Simulation summary

Within DFT-HSE06, a Be dopant on an Al site in corundum (alumina) (remark: another spin is within 0.1 eV) is found to have a net magnetic moment of the defect with charge +2 of 3 μ_B.